Calculated properties

formula; symmetry; case; functional; remark; result
Sc2GeS; I-42d; -; DFT (r2SCAN); -; reciprocal of the direction-averaged inverse hole effective mass 1.167 m₀
Ta2Ru8Al7Si; Amm2; -; DFT (r2SCAN); -; ΔH_f -0.79 eV/atom
Y-Rh-Ir-In compound YRhIrIn; F4̄3m, cubic; -; DFT (r2SCAN); -; "Re ε_r at 633 nm wavelength -3.0; Im(ε) at 633 nm 14"
SrCaGe₂N₄; I4̄, tetragonal; -; DFT (r2SCAN); -; "stiffness coefficient c11 288 GPa; stiffness coefficient c12 75.5 GPa; stiffness coefficient c13 90.8 GPa; stiffness coefficient c33 119 GPa; stiffness coefficient c44 82.0 GPa; stiffness coefficient c66 35.9 GPa"
Lu₂O₂Te; P3̄m1, trigonal; ε_biax = +0.5% in the (101̄0) plane; DFT-PBEsol; -; volume per atom 17.5 A^3/atom
strontium iron molybdenum oxide Sr₄Fe₃MoO₁₂; Im3̄m, cubic; -; r2SCAN+U shifted to the HSE06 gap; -; "n_∞ 2.63; electronic dielectric constant 6.91; refractive index at 589 nm 2.30; direct optical absorption onset E_onset at 1 μm⁻¹ 1.33 eV; calculated energy difference ΔE (absorption onset minus band gap) 0.01 eV; direct optical absorption onset E_onset at 10 μm⁻¹ 1.67 eV"
ordered In₀.₅Al₀.₅P; I4̄2d, tetragonal; O incorporated on the P sublattice; r2SCAN with HSE06 band edges; -; "zero-phonon line (ZPL) for electron capture at q = 0 1.22 eV; relaxation energy for electron capture in charge state 0 0.63 eV; average vibrational quantum for electron capture by a centre of charge 0 26 meV; lower bound on the HR factor for electron capture at charge 0 24.5; classical barrier for nonradiative electron capture in the 0 charge state 0.14 eV; luminescence peak if a centre of charge 0 captures an electron radiatively 0.59 eV"
CeBr₂Cl; Cmcm, orthorhombic; -; r2SCAN+rVV10; -; ΔH_f -2.36 eV/atom
MoSi2-type Ti2Pd; I4/mmm; As substituting for Pd, 1 in 9; DFT-PBEsol; -; ΔE_sub -0.34 eV
Lu3Pd5; Cmcm; -; DFT (r2SCAN); -; "width of the energy range where the principal components of Re ε differ in sign 0.00 eV; mean interband ε″ (800–2500 nm) 34"
Sr-Mg-Zn compound SrMg₃Zn₃; P6₃/m, hexagonal; -; DFT (r2SCAN); -; "stiffness coefficient c11 41.1 GPa; stiffness coefficient c12 28.1 GPa; stiffness coefficient c13 32.1 GPa; stiffness coefficient c33 85.7 GPa; stiffness coefficient c44 18.8 GPa"
Ta2CoAu; P4mm; -; DFT (r2SCAN); metallic, and in good metals electrons carry most of the heat; "Pugh's ratio B/G 2.89; speed of sound (longitudinal) 4.43 km/s; shear-wave speed c_s 2.16 km/s; average sound speed v_avg 2.42 km/s; θ_Debye 287 K; minimum lattice contribution to the thermal conductivity 0.77 W/(m K)"
BaPdAl; P213; -; DFT (r2SCAN); -; compression modulus 48 GPa
sodium boride NaB₆; Pm3̄m, cubic; wavelength: 1240, thickness: 10; DFT (r2SCAN); -; difference in %R between polarizations (λ = 1240 nm) 0 points
TaGe₂(0001) (P6₂22)/MgB₉N(0001) (R3̄m); -; -; r2SCAN+rVV10; this method failed a lab check: work of separation; separation work 2.82 J/m²
YRhF6; R-3; -; DFT (r2SCAN); -; energy offset between the first and second valence bands 0.00 eV